ordered zinc-blende SiGe, Caᵢ diffusion, doubly positive / r2SCAN meta-GGA / E_mig for diffusion in three dimensions 1.54 eV
K3Gd3O5NH (Cm) / HSE06 hybrid DFT / theoretical smallest direct gap 4.54 eV / theoretical E_g^SOC 4.41 eV
CdZn₃SeTe₃ (#160) / PET-OMAD-S (machine-learned potential) / elastic stiffness constant C44 17.65 GPa / Poisson's ratio ν_H in the Hill approximation 0.315 / polycrystalline longitudinal elastic wave velocity v_l 3.671 km/s / speed of sound (shear waves, polycrystal) 1.907 km/s / elastic Debye temperature θ_D 209.2 K
In₂Al₂NP₃ (#38), -1.5% equibiaxial strain in (001) / r2SCAN meta-GGA / lattice constant a 3.832 Å / lattice parameter b 7.521 Å / c-axis lattice parameter 10.98 Å / density 4.099 g cm⁻³ / mean distance to the closest neighbouring atom 2.212 Å / min. Al–1NN distance 1.940 Å